First-principles data

formula, symmetry, method, result
MgAu2Al3, Pmc21, DFT (r2SCAN), conventional cell volume 208.3 Å³; number of formula units Z 2
CaPbTe2, Cmmm, DFT-PBEsol, conventional cell volume (8 atoms) 259.9 Å³
MgZn2Se3, Cc, hybrid DFT (HSE06), conventional cell volume (Z = 4) 581.0 Å³
TiNiSi, F-43m, DFT (LDA), conventional cell volume (Z = 4) 163.6 Å³
PbSrSn2O6, P4/mmm, DFT-PBE, conventional cell volume (Z = 1) 139.8 Å³
hcp Zn, P63/mmc, MACE-MPA-0 (machine-learned potential), conventional cell volume 30.37 Å³; number of atoms in the cell 2
Pd5Al, Pmmn, DFT-PBEsol, conventional cell volume 172.1 Å³; number of atoms in the cell 12
In2Al5AsSbP5, Cm, PET-MAD-S 1.6 (machine-learned potential), conventional cell volume 654.5 Å³; number of formula units Z 2
CuAlS2 (copper aluminum disulfide), R-3m, DFT (r2SCAN), "conventional cell volume (hexagonal axes, 12 atoms) 222.0 Å³; volume per atom 18.50 Å³"
VNi3Al2, P-3m1, DFT-PBE, conventional cell volume (6 atoms) 73.14 Å³
Sm2Co3Ge5, Ibam, DFT (r2SCAN), conventional cell volume (40 atoms) 660.8 Å³
Cd3BeS4, I-42m, HSE06+D3, conventional cell volume (16 atoms) 339.5 Å³